{"compound": "EuSr", "space_group": "#65", "method": "r2SCAN", "unit-cell volume (4 atoms) [Å³]": 199.1, "volume per atom [Å³]": 49.77}
{"compound": "Ag2Au8Sc", "space_group": "#12", "method": "r2SCAN", "unit-cell volume (22 atoms) [Å³]": 387.6}
{"compound": "RbKNaSb", "space_group": "P-6m2", "method": "r2SCAN", "unit-cell volume (8 atoms) [Å³]": 317.2}
{"compound": "Nb2O5", "space_group": "#139", "method": "PET-OMAD-S (machine-learned potential)", "unit-cell volume [Å³]": 263.5, "number of formula units Z": 2}